First-principles data

When InCdLi₂ (F4̄3m) is calculated with r2SCAN, the conventional cell volume is 303.5 Å³ and the number of atoms in the cell is 16.
When Cu₂SrBaP₂ (P3̄m1) is calculated with r2SCAN, the conventional cell volume is 131.9 Å³ and the number of formula units Z is 1.
We ran r2SCAN+U+rVV10 on Ca2MnCl6 (Pnnm) and found that its conventional cell volume is 472.0 Å³ and its number of atoms in the cell is 18.
We ran PBE+D3(BJ) on β-GaSe (P63/mmc) and found that its conventional cell volume is 196.3 Å³, its number of atoms in the cell is 8 and its volume per atom is 24.53 Å³.